DFT results

formula	space group	method	remark	purely electronic Pockels coefficient r33 [pm/V]	purely electronic Pockels coefficient r13 [pm/V]	purely electronic Pockels coefficient r51 [pm/V]	purely electronic Pockels coefficient r22 [pm/V]
bismuth scandate (BiScO3)	R3c	r²SCAN	signs depend on the cell's orientation	1.08	0.81	0.86	-0.02